Within DFT (LDA), ScAlN2 [P3m1] (+2.4% biaxial strain in the (0001) plane) is found to have a mean atomic volume of 12 A^3/atom.

GaAl3PAs3 [Pm] was studied in PBEsol+D3(BJ), where its calculated band gap Eg equals 1.2 eV.

Within DFT (r2SCAN), LaGeSbO6 [P312] is found to have a density ρ of 5.97 g cm⁻³, an energy relative to competing phases of -37 meV per atom and a cohesion energy of 5.41 eV per atom.

A freestanding sheet of ordered GaSe0.5S0.5 [P-3m1] (3-layer slab) was studied in PBE+D3(BJ) (remark: doubtful), where its surface ionization energy equals 5.7 eV.

Cs3AgSn4 [Pmmn] was studied in hybrid DFT (HSE06), where its calculated direct gap Eg^dir equals 1.44 eV.

WS3 [P2_1/m] was studied in r²SCAN+rVV10, where its density ρ equals 5.91 g cm⁻³, its energy relative to competing phases equals 277 meV per atom, its cohesion energy equals 4.82 eV per atom and its DOS at EF equals 0.15 per eV per atom.

ordered Sn0.25Si0.75 [P-4m2] was studied in SCAN, where its calculated minimum direct energy gap equals 0.737 eV.

K3RhAs [P4/nmm] was studied in DFT-PBEsol, where its magnetization M equals 0.0 μB per atom.

Within r²SCAN+rVV10, LaBiTe3 [C2/m] is found to have a magnetization M of 0.0 μB per atom.

UCoSb2 [P4/nmm] was studied in the free ion's multiplets, where its 300 K effective moment of the f-block ion in the free-ion limit equals 3.8 μB.

Within hybrid DFT (HSE06), B3 ZnO (remark: doubtful: it includes the strain energy of another functional's geometry) is found to have a total energy with respect to the NaCl-type structure of -136.0 meV per atom.

BaPd5 [P6/mmm] was studied in isotropic Eliashberg theory in PBEsol, where its superconducting transition temperature from isotropic Eliashberg theory equals 0.0 K.

TlNiCo3O8 [C2/m] was studied in r²SCAN+U, where its maximum magnetic moment on an individual atom equals 1.08 μB and its spontaneous magnetization equals 0.00 T.

cubic perovskite CsSrF3 was studied in hybrid DFT (HSE06), where its calculated band gap Eg equals 8.3 eV.

Within WC, Ca2PbHfO6 [I4/m] is found to have a calculated band gap Eg of 2.3 eV.

KFeF4 [I4_1/a] was studied in r²SCAN+U, where its maximum magnetic moment on an individual atom equals 3.91 μB, its spontaneous magnetization equals 0.00 T and its energy by which FM order is favored over the best competing order equals -4 meV per magnetic atom.